First-principles data

| Compound | Symmetry | Case | Theory | Remark | Net moment [μB per atom] |
|---|---|---|---|---|---|
| NpTlCs2Cl6 | Pmmn, orthorhombic | - | r2SCAN+U | - | 0.40 |
| Ta7Li4PoO22 | R-3, rhombohedral | - | r2SCANh | - | 0.00 |
| TlSrMg3V3O12 | Imma | - | r2SCAN | - | 0.00 |
| SrAgW2O8 | P-1 | - | r2SCAN | - | 0.00 |
| V3HfCo4 | Im-3m, cubic | - | TPSS | - | 0.88 |
| arsenopyrite-type RuSbTe | - | - | r2SCAN | - | 0.00 |
| Co4FeZr | F-43m, cubic | (001) biaxial strain, ε = -2.4% | LDA | - | 1.12 |
| Mo2VTe4Se2 | P3m1, trigonal | - | r2SCAN+rVV10 | - | 0.12 |
| CuAg5F8 | Cm, monoclinic | - | r2SCAN+U | - | 0.00 |
| BiPtEr | F-43m, cubic | - | LDA | - | 0.93 |
| Al3CuSc2 | R-3m, rhombohedral | - | r2SCAN | the magnetic order is undecided | 0.00 |
| ZrTiSn | - | (001) film, about 8 Å thick (on the ordered crystal's own axes), with Ga for the outermost Sn | PBEsol | - | 0.34 |
| Bi2PbS4 | Pnma, orthorhombic | - | HSEsol | - | 0.00 |
| nickel nitride | R-3c, rhombohedral | - | PBEsol | - | 0.00 |
| Cu3Ni2Co2 | Imm2, orthorhombic | - | r2SCAN | - | 0.71 |
| Fe3P2O11H3 | Pbcn, orthorhombic | - | r2SCAN+U | - | 0.00 |